DFT results

| formula | space group | case | method | remark | result | experiment |
|---|---|---|---|---|---|---|
| tetragonal Zr2Au2In | P42/mnm, No. 136 | - | DFT-r2SCAN | - | volume per atom 20 A^3/atom | - |
| La2Ni2I | P-6m2 | - | r2SCAN+rVV10 | - | I quadrupolar coupling magnitude 187 MHz; max. NQR freq. (I) 56.1 MHz | - |
| Ca3MoO6 | C2/m | - | DFT-r2SCAN | - | elastic tensor component C44 85.5 GPa; elastic tensor component C55 64.0 GPa; elastic tensor component C66 20.9 GPa; elastic tensor component C15 -1.3 GPa; elastic tensor component C25 -10.9 GPa; elastic tensor component C35 -29.2 GPa | - |
| P63/mmc Ti(10-10) on P42/mnm TiO2(100) | - | - | r2SCAN+rVV10 with HSE06 band edges | this method failed a lab check: a barrier's change between two metals on one substrate | Φ_Bn 0.477 eV; Φ_Bp 2.90 eV | Ti on TiO2: Schottky barrier for electrons 0.13 eV (8 nm thin film, I-V) |
| cubic K2LiIrF6 | Fm-3m, No. 225 | - | DFT-r2SCAN | - | average K Bader charge 0.90 e; average Li Bader charge 0.93 e; average Ir Bader charge 1.69 e; average F Bader charge -0.74 e | - |
| trigonal Rh3Si2 | P-3m1, No. 164 | - | DFT-r2SCAN | - | principal component of the electric field gradient at the silicon site 1.97 ×10²¹ V/m²; EFG asymmetry (Si) 0.00 | - |
| magnesia (MgO) | - | Sc–vacancy defect pair (Sc(Mg)–V(Mg)) | DFT-HSE06 | - | binding energy (isolated defects minus complex) for Sc(Mg) (q = +1) + V(Mg) (q = +1) ⇌ (Sc(Mg)-V(Mg)) (q = +2) 0.07 eV; binding energy (isolated defects minus complex) for Sc(Mg) (q = +1) + V(Mg) (q = 0) ⇌ (Sc(Mg)-V(Mg)) (q = +1) 0.36 eV; binding energy (isolated defects minus complex) for Sc(Mg) (q = +1) + V(Mg) (q = -1) ⇌ (Sc(Mg)-V(Mg)) (q = 0) 0.73 eV; binding energy (isolated defects minus complex) for Sc(Mg) (q = +1) + V(Mg) (q = -2) ⇌ (Sc(Mg)-V(Mg)) (q = -1) 1.05 eV | - |
| monoclinic Ag2HgI3Br | Cm, No. 8 | - | r2SCAN+rVV10 | - | average Ag Bader charge 0.37 e; average Hg Bader charge 0.50 e; average I Bader charge -0.25 e; average Br Bader charge -0.47 e | - |
| tetragonal VNi14Al | P4/mmm, No. 123 | - | r2SCAN+SOC | - | magnetic anisotropy energy density 0.34 MJ/m³; MCA energy 0.028 meV per magnetic atom; magnetocrystalline anisotropy field μ₀H_A 1.9 T; dimensionless magnetic hardness (κ) 1.50; BH_max limit 38 kJ/m³; spin magnetization 0.44 T | - |
| orthorhombic Zr2Ni3P3 | Pnma, No. 62 | - | DFT-r2SCAN | - | Drude plasma energy ħΩ_p 2.32 eV; rms electron group velocity at E_F 2.52 ×10⁵ m/s; resistivity–mean free path product (ρλ) 24.8 ×10⁻¹⁶ Ω m²; minimum plasma frequency 2.10 eV; largest principal value of ω_p 2.59 eV; product of bulk resistivity and mean free path (ρ_0λ) along the optimal axis 20.2 ×10⁻¹⁶ Ω m² | - |
| CdTe(110) [F-43m]/Ba3As2O8(01-12) [R-3m] interface | - | - | r2SCAN+rVV10 | - | work of interfacial separation 0.436 J/m2; minimum interfacial distance 2.23 Å; interface dipole potential step ΔV 1.07 eV | - |
| rhombohedral HfNbWC2 | R3m, No. 160 | - | SevenNet-0 (machine-learned potential) | - | lowest ω_opt(Γ) (< 0 if imaginary) 93.04 cm-1 | - |